Computed values

[r²SCAN] Ba₃CsN₃Te₃ (P2/m): net magnetization = 0.0 μ_B/atom
[r2SCAN+U] Ag₃Co₂F₇ (C2): net magnetization = 0.0 μ_B/atom
[r2SCAN+rVV10] Ti3Pt2Be (P21/m): net magnetization = 0.0 μ_B/atom
[HSEsol] half-Heusler lithium zinc arsenide (F4̄3m): net magnetization = 0.0 μ_B/atom
[GGA-PBE] F₆LiRh (R3̄): net magnetization = 0.2 μ_B/atom
[r2SCAN+rVV10] CsK2H3 (Immm): net magnetization = 0.0 μ_B/atom
[GGA-PBE] Os₉Rh₂Ta₉ (I4/m): net magnetization = 0.0 μ_B/atom
[r²SCAN] KLiF2 (I-42d): net magnetization = 0.0 μ_B/atom